Calculated properties

When Mg8Rh2Ag (C2/m, monoclinic) is calculated with DFT-r2SCAN, the DOS at E_F is 0.32 per eV per atom. When the (100) facet of antimony sulfide (Pnma, orthorhombic) is calculated with r²SCAN+rVV10, the VBM depth below vacuum is 5.70 eV. When a missing As atom (V_{As}) in CuAu-ordered GaAs0.5P0.5 (P-4m2, tetragonal) is calculated with r²SCAN with HSE06 band edges, the emission FWHM at 300 K for electron capture in charge state +1 is 0.34 eV. We ran DFT-r2SCAN on AuInSn (P42/mmc, tetragonal) and found that its Au 5d orbital occupancy per atom is 9.6, its occupied Au 5d band center relative to the Fermi level is -5.48 eV, its In 5s orbital occupancy per atom is 1.3, its occupied In 5s band center relative to the Fermi level is -5.52 eV, its In 5p orbital occupancy per atom is 2.0 and its occupied In 5p band center relative to the Fermi level is -3.93 eV. We ran DFT-r2SCAN on Pd3CuAu4 (C2/m) and found that its average Bader volume per Pd atom is 15.2 Å³, its average Bader volume per Cu atom is 11.3 Å³ and its average Bader volume per Au atom is 17.4 Å³. We ran DFT-HSE06 on NaSbBr2Cl4 (P42/m) and found that its computed energy band gap is 2.79 eV. We ran r²SCAN+rVV10 on a hexagonal MoN(11-20)/monoclinic Ta2O5(100) junction (remark: this method failed a lab check: work of separation) and found that its interface separation energy is 2.56 J m⁻². We ran DFT-r2SCAN on cubic perovskite EuPdH3 and found that its CIELAB lightness is 57, its CIELAB a* is 11, its b* coordinate in CIELAB colour space is 3 and its chroma (C*_ab) is 11. When Ba4Y2Cu5PdO14 (Pmmm) is calculated with r²SCAN+U, the net spin moment is 0.04 μB/atom. We ran PBE0 on a Hf-on-Al substitution neighboring a La-on-Al substitution (Hf_{Al}–La_{Al}) in corundum (aluminum oxide) (remark: Hf_Al–La_Al(+3) may not be converged) and found that its triple donor level (3+/2+) above E_v is 0.45 eV. We ran r²SCAN+U on the (011) surface of Ca2Fe(PO4)2·4H2O (P-1) (ending in CaH over 2 O) and found that its isotropic surface stress f (tensile positive) is -0.7 N/m. We ran r²SCAN+rVV10 on (Al2O3)0.587(SrO)0.238(ZrO2)0.175 glass (remark: a learned potential made the glass; this method failed its lab check; its conductivities tend to be low) and found that its AF thermal conductivity at 300 K is 1.03 W m-1 K-1 and its thermal diffusivity (300 K) is 0.455 mm²/s. When pyrochlore Tm2Mn2O7 is calculated with DFT-HSE06 (remark: 4f levels left out), the computed energy band gap is 2.74 eV. When LuCuZrS4 (Imma, orthorhombic) is calculated with DFT-r2SCAN, the S 3p orbital occupancy per atom is 4.7 and the mean energy of the filled sulfur 3p states measured from the valence band edge is -3.27 eV. We ran r²SCAN with spin–orbit coupling on conduction electrons in Zr2TiPd4As4 (Pm, monoclinic) (remark: The undoped crystal's own electrons and holes change the coefficient by 10 μV/K or more up to 10²¹ per cm³ at 300 K, up to 10²¹ at 600 K and up to 10²¹ at 900 K, and the second set's often at heavier doping and lower temperature too. Those values, of which some even have their sign reversed, hang on the overlap, and on giving electrons and holes the same relaxation time. r2SCAN can close a real gap. HSE06 gives these bands no gap) and found that its thermopower S with 1e+18 carriers/cm³ at 900 K is 6 uV/K, its thermopower S with 1e+19 carriers/cm³ at 900 K is 6 uV/K, its thermopower S with 1e+20 carriers/cm³ at 900 K is 3 uV/K and its thermopower S with 1e+21 carriers/cm³ at 900 K is -20 uV/K. When I-42d AgAlTe2(101) on R-3m AgInO2(01-12) is calculated with r²SCAN+rVV10 with HSE06 band edges, the valence band step from AgInO2 to AgAlTe2 is 1.29 eV and the conduction band step from AgInO2 to AgAlTe2 is 1.64 eV. When platinum pyrophosphate (P21/c, monoclinic) is calculated with DFT-r2SCAN, the E above hull is 0.0 meV per atom, the cohesive energy per atom is 5.00 eV per atom, the ρ is 5.02 g/cm³ and the formation enthalpy with spin-orbit coupling is -1.783 eV per atom. Experimentally, PtP2O7 (phase not stated) has a density of 4.85 g/cm³. When ordered PtSe0.25S0.75 (P-4m2, tetragonal) is calculated with DFT-r2SCAN, the dimensionless Fröhlich hole–LO-phonon coupling strength is 0.21 and the Fröhlich α for electrons is 0.21. When a neutral missing Ba atom (V_{Ba}) in BaFe2OS2 (Pmmn, orthorhombic) (Ba-rich) is calculated with DFT-r2SCAN, the unrelaxed E_form is 4.85 eV. When PtZn2 (Cmcm, orthorhombic) is calculated with DFT-r2SCAN, the Fermi-level DOS projected onto Pt 5d orbitals (per eV per Pt atom) is 0.15 and the Fermi-level DOS projected onto Zn 3d orbitals (per eV per Zn atom) is 0.006. We ran DFT-r2SCAN on La2Y2Ag (I4/mmm) and found that its wavelength of the reflectance dip is 580 nm and its reflectance at the dip is 57 %. When YCuAl5 (P4/mmm) is calculated with DFT-PBEsol, the formation energy per atom is -0.29 eV per atom. We ran DFT-HSE06 on MgSnP2O8 (C2/m, monoclinic) and found that its computed smallest direct gap is 5.019 eV. We ran DFT-r2SCAN on Y3In2Ga3O12 garnet and found that its atomic volume is 12.5 Å3/atom. When Sr2SmCu2GaO7 (Ima2) is calculated with DFT-r2SCAN, the m_e* along c is 0.68 m_e, the electron m* (∥ b) is 0.68 m_e and the m_e*[100] is 37 m_e. When silver indium selenide (R-3m, rhombohedral) is calculated with HSE06 with spin–orbit coupling, the effective density of states at the valence band edge at 300 K is 1.9e+20 cm^-3. When TiV3O8 (Pm) (+3.6% shear strain between [100] and [010]) is calculated with DFT-r2SCAN, the computed energy band gap is 0.19 eV. When Mg2ScI6 (C2/m, monoclinic) is calculated with r²SCAN+rVV10, the energy of exfoliation is 12.7 meV/Å^2, the exfoliation energy is 63 meV per atom, the single-layer work function Φ is 3.38 eV, the monolayer thickness t (top to bottom atomic plane) is 3.44 Å and the centre-to-centre layer separation in the crystal is 6.88 Å. When InGa2BAsP3 (Cm, monoclinic) is calculated with DFT-HSE06, the hole eff. mass (directional harmonic avg.) is 0.230 m_e and the excess enthalpy over a mechanical mixture of Cm InGa2BAs4 and Cm InGa2BP4 is 33.74 meV per atom. We ran DFT-r2SCAN on NiRh2B (Pnma, orthorhombic) and found that its maximum ρλ over the transport axes is 17.1 ×10⁻¹⁶ Ω m² and its degree of spin polarization of the current is 38 %. We ran r²SCAN+rVV10 on SrScBi2 (R-3m, rhombohedral) and found that its DOS at E_F is 0.53 per eV per atom. When Mg4MnTe4Se (I-4, tetragonal) is calculated with r²SCAN+rVV10, the F_vib including zero-point energy at 50 K is 28 meV per atom, the F_vib including zero-point energy at 100 K is 23 meV per atom, the F_vib including zero-point energy at 200 K is 0.0 meV per atom, the F_vib including zero-point energy at 298 K is -34 meV per atom, the F_vib including zero-point energy at 600 K is -181 meV per atom and the F_vib including zero-point energy at 1000 K is -435 meV per atom.